crystal	symmetry	case	theory	remark	result	experiment
amorphous Se81As19	-	-	r2SCAN+rVV10	a learned potential made the glass	vibrational entropy S_vib at room temperature 5.27 k_B per atom; phonon zero-point energy 24.9 meV per atom	-
Sc2Pt9Sb	P4/mmm	-	r2SCAN	-	E_hull 37 meV per atom; atomisation energy per atom 5.96 eV per atom; density of states at the Fermi energy 0.50 per eV per atom; unrenormalized Sommerfeld coefficient γ0 14.0 mJ/(mol K²); volumetric mass density 16.99 g/cm3; E_form (SOC) -0.780 eV per atom	-
SrHfN2	P4/nmm	-	r2SCAN, harmonic, at constant volume	-	isochoric heat capacity at 298 K from r2SCAN harmonic lattice dynamics 80.8 J/(mol K)	-
La2Fe2Al2C	C2/m	-	r2SCAN	-	E_hull 107 meV per atom; atomisation energy per atom 4.79 eV per atom; density of states at the Fermi energy 0.81 per eV per atom; unrenormalized Sommerfeld coefficient γ0 13.44 mJ/(mol K²); volumetric mass density 5.47 g/cm3	-
SrCu11	I4_1/amd	-	r2SCAN	-	E_hull 22 meV per atom; atomisation energy per atom 3.73 eV per atom; density of states at the Fermi energy 0.31 per eV per atom; unrenormalized Sommerfeld coefficient γ0 8.9 mJ/(mol K²); volumetric mass density 7.97 g/cm3	-
Ni4Cu9Al11	Cmmm	-	r2SCAN	-	E_hull 88 meV per atom; atomisation energy per atom 4.20 eV per atom; density of states at the Fermi energy 0.22 per eV per atom; unrenormalized Sommerfeld coefficient γ0 12.7 mJ/(mol K²); volumetric mass density 6.03 g/cm3	-
HfGeTe	P4/nmm	-	r2SCAN+rVV10	-	Cv(50 K) 25.2 J/(mol K); Cv(100 K) 53.4 J/(mol K); Cv(200 K) 68.4 J/(mol K); Cv(298 K) 71.7 J/(mol K); Cv(600 K) 74.1 J/(mol K); Cv(1000 K) 74.7 J/(mol K)	-
CaGa7	C2/m	-	r2SCAN	-	E_hull 142 meV per atom; atomisation energy per atom 2.87 eV per atom; density of states at the Fermi energy 0.29 per eV per atom; unrenormalized Sommerfeld coefficient γ0 5.52 mJ/(mol K²); volumetric mass density 5.50 g/cm3	-
Li2Ba3NpO6	C2/m	-	r2SCAN	-	E_hull 112 meV per atom; atomisation energy per atom 5.29 eV per atom; density of states at the Fermi energy 0.06 per eV per atom; unrenormalized Sommerfeld coefficient γ0 1.7 mJ/(mol K²); volumetric mass density 5.69 g/cm3; E_form (SOC) -2.748 eV per atom	-
LaAuZn11	C2/m	-	r2SCAN	-	E_hull 52 meV per atom; atomisation energy per atom 2.06 eV per atom; density of states at the Fermi energy 0.25 per eV per atom; unrenormalized Sommerfeld coefficient γ0 7.5 mJ/(mol K²); volumetric mass density 8.37 g/cm3; E_form (SOC) -0.250 eV per atom	-
Y2RuSnC	P4/mmm	-	r2SCAN	-	E_hull 63 meV per atom; atomisation energy per atom 5.63 eV per atom; density of states at the Fermi energy 0.44 per eV per atom; unrenormalized Sommerfeld coefficient γ0 5.20 mJ/(mol K²); volumetric mass density 6.88 g/cm3; E_form (SOC) -0.554 eV per atom	-
La5Pt	Cm	-	r2SCAN	-	E_hull 79 meV per atom; atomisation energy per atom 4.61 eV per atom; density of states at the Fermi energy 0.92 per eV per atom; unrenormalized Sommerfeld coefficient γ0 12.96 mJ/(mol K²); volumetric mass density 7.01 g/cm3; E_form (SOC) -0.379 eV per atom	-
Ba3(CN2)2	Immm	-	r2SCAN	-	E_hull 37 meV per atom; atomisation energy per atom 5.30 eV per atom; density of states at the Fermi energy 0.12 per eV per atom; unrenormalized Sommerfeld coefficient γ0 2.52 mJ/(mol K²); volumetric mass density 4.75 g/cm3	-
Ni2Ga2Al	P-3m1	-	PBEsol+DMFT	-	Sommerfeld parameter γ 3.615 mJ/(mol K²)	-
NbO	P4/nmm	-	PBEsol+DMFT	-	Sommerfeld parameter γ 4.122 mJ/(mol K²)	NbO (ordered defect NaCl, Pm-3m): Sommerfeld coefficient = 2.48 mJ/(mol K²)
InAsO3	R3m	-	r2SCAN, harmonic	-	upper bound over lower bound of the lowest forbidden phonon frequency range (DFT-r2SCAN, 1 if there is none) 1.11; r2SCAN ZPE 63.0 meV per atom; r2SCAN vibrational entropy at 298 K 114.0 J/(mol K)	-
Ba6Ir2In	Immm	-	r2SCAN	-	E_hull 72 meV per atom; atomisation energy per atom 3.46 eV per atom; density of states at the Fermi energy 0.51 per eV per atom; unrenormalized Sommerfeld coefficient γ0 10.89 mJ/(mol K²); volumetric mass density 6.24 g/cm3; E_form (SOC) -0.235 eV per atom	-
Mg3FeO4	P2_1/m	-	r2SCAN+U	-	phonon contribution to the entropy (T = 50 K) 2.4 J/(mol K); phonon contribution to the entropy (T = 100 K) 16.8 J/(mol K); phonon contribution to the entropy (T = 200 K) 70.4 J/(mol K); phonon contribution to the entropy (T = 298 K) 124.8 J/(mol K); phonon contribution to the entropy (T = 600 K) 244.8 J/(mol K); phonon contribution to the entropy (T = 1000 K) 342.4 J/(mol K)	-
Co5RuAl6	Cmmm	-	r2SCAN	-	E_hull 0.0 meV per atom; atomisation energy per atom 4.86 eV per atom; density of states at the Fermi energy 0.21 per eV per atom; unrenormalized Sommerfeld coefficient γ0 6.0 mJ/(mol K²); volumetric mass density 6.60 g/cm3	-
YPd2CuAl4	R-3m	-	r2SCAN	-	E_hull 115 meV per atom; atomisation energy per atom 4.47 eV per atom; density of states at the Fermi energy 0.33 per eV per atom; unrenormalized Sommerfeld coefficient γ0 6.24 mJ/(mol K²); volumetric mass density 5.87 g/cm3	-
HfVSe4	P-3m1	(2+2) SL	PBEsol+DMFT	-	Sommerfeld parameter γ 27.006 mJ/(mol K²)	-
Ba3CrN3	P63/m	-	r2SCAN, quasi-harmonic to first order, at constant pressure, with the electrons' part, if any	-	constant-pressure heat capacity Cp at room temperature computed with the r2SCAN functional 148.4 J/(mol K)	-
Ti2FeIr2PdZnGa	I2_12_12_1	-	PBEsol+DMFT	-	Sommerfeld parameter γ 13.232 mJ/(mol K²)	-
Ba2IrGe2	C2/m	-	r2SCAN	-	E_hull 78 meV per atom; atomisation energy per atom 4.41 eV per atom; density of states at the Fermi energy 0.41 per eV per atom; unrenormalized Sommerfeld coefficient γ0 4.80 mJ/(mol K²); volumetric mass density 7.04 g/cm3; E_form (SOC) -0.608 eV per atom	-
TaMn2Ga	P4/mmm	-	PBEsol+DMFT	-	Sommerfeld parameter γ 59.36 mJ/(mol K²)	-
Zr2Be17	R-3m	-	r2SCAN	-	E_hull 0.0 meV per atom; atomisation energy per atom 4.25 eV per atom; density of states at the Fermi energy 0.16 per eV per atom; unrenormalized Sommerfeld coefficient γ0 7.4 mJ/(mol K²); volumetric mass density 3.12 g/cm3	density = 3.08 g/cm³ (X-ray)
Ca3Co4Ga2(110)	C2/m	7.6 Å thick	PBEsol+DMFT	-	Sommerfeld parameter γ 139.68 mJ/(mol K²)	-
Sc2CuSi	P2_1/m	-	r2SCAN	-	E_hull 36 meV per atom; atomisation energy per atom 4.73 eV per atom; density of states at the Fermi energy 0.61 per eV per atom; unrenormalized Sommerfeld coefficient γ0 5.72 mJ/(mol K²); volumetric mass density 4.17 g/cm3	-
SrCaSn2As2	P4mm	-	r2SCAN+rVV10	-	E_hull 13 meV per atom; atomisation energy per atom 3.75 eV per atom; density of states at the Fermi energy 0.26 per eV per atom; unrenormalized Sommerfeld coefficient γ0 3.72 mJ/(mol K²); volumetric mass density 5.04 g/cm3; E_form (SOC) -0.879 eV per atom	-
SrZrAs2	R3m	-	r2SCAN+rVV10	-	E_hull 81 meV per atom; atomisation energy per atom 4.82 eV per atom; density of states at the Fermi energy 0.15 per eV per atom; unrenormalized Sommerfeld coefficient γ0 1.40 mJ/(mol K²); volumetric mass density 5.45 g/cm3	-
Co6TiSi4	P-6m2	-	PBEsol+DMFT	-	Sommerfeld parameter γ 23.76 mJ/(mol K²)	-
Ni3Au4	I4/mmm	-	r2SCAN	-	E_hull 87 meV per atom; atomisation energy per atom 3.86 eV per atom; density of states at the Fermi energy 0.73 per eV per atom; unrenormalized Sommerfeld coefficient γ0 12.04 mJ/(mol K²); volumetric mass density 15.74 g/cm3; E_form (SOC) 0.074 eV per atom	-